triclinic ClGaTe [P1, No. 1] was studied in r2SCAN+D4 with independent particles and HSE06's gap, where its V<sub>d</sub> equals 11.4. AlHS2 [Cc] (gap: HSE06, wavelength: 589, thickness: 500) was studied in an independent-particle absorption spectrum (r2SCAN, shifted to HSE06's gap), where its V<sub>d</sub> equals 25.6. tetragonal tungsten(VI) oxytetrachloride (WOCl<sub>4</sub>) [I4, No. 79] was studied in an independent-particle absorption spectrum (r2SCAN+D4, shifted to HSE06's gap) (remark: on HSE06's gap), where its V<sub>d</sub> equals 6.7. Ba2IrNbO6 [Fm-3m] (gap: HSE06, wavelength: 589, thickness: 500) was studied in an independent-particle absorption spectrum (r2SCAN+rVV10, shifted to HSE06's gap), where its V<sub>d</sub> equals 13.2. trigonal lithium thorium chloride Li<sub>2</sub>ThCl<sub>6</sub> [P-31m, No. 162] (gap: HSE06, wavelength: 589, thickness: 500) was studied in an independent-particle absorption spectrum (r2SCAN+rVV10, shifted to HSE06's gap), where its V<sub>d</sub> equals 42.5. Within an independent-particle absorption spectrum (r2SCAN+rVV10, shifted to HSE06's gap), tetragonal CsF<sub>2</sub>NbO<sub>2</sub> [P4/mmm, No. 123] (gap: HSE06, wavelength: 589, thickness: 500) is found to have a V<sub>d</sub> of 18.9. Within an independent-particle absorption spectrum (r2SCAN+rVV10, shifted to HSE06's gap), rhombohedral lead titanium oxide (PbTiO<sub>3</sub>) [R3m, No. 160] (gap: HSE06, wavelength: 589, thickness: 500) is found to have a V<sub>d</sub> of 18.8.